First-principles data

Fm-3m Pt(100) on I41/a SrMoO4(001) by r²SCAN+rVV10 → shortest interatomic distance across the interface 2.11 angstrom, interfacial dipole 1.46 eV
I4/mcm TiSb2(110) on Pnma InSbS3(001) by r²SCAN+rVV10 → shortest interatomic distance across the interface 2.40 angstrom, interfacial dipole -0.10 eV
Pnnm RuP2(010) on P41212 SiO2(001), fit 2 by r²SCAN+rVV10 → shortest interatomic distance across the interface 1.54 angstrom
I4mm Pb2ZrTiO6(100) [perovskite (110)] on F-43m CdTe(110) by r²SCAN+rVV10 → shortest interatomic distance across the interface 2.18 angstrom
rhombohedral germanium telluride (112̄0) covered by trigonal silica(011̄1) by r²SCAN+rVV10 → shortest interatomic distance across the interface 1.84 angstrom
gallium arsenide (100) covered by copper(I) bromide (100), fit 2 by r²SCAN+rVV10 → shortest interatomic distance across the interface 2.28 angstrom
monoclinic gallium oxide (100) covered by Sr₂In₂O₅(100), fit 2 by r²SCAN+rVV10 → shortest interatomic distance across the interface 1.80 angstrom
tetragonal barium titanate (210) covered by tin selenide (100) [Pnma] by r²SCAN+rVV10 → shortest interatomic distance across the interface 2.14 angstrom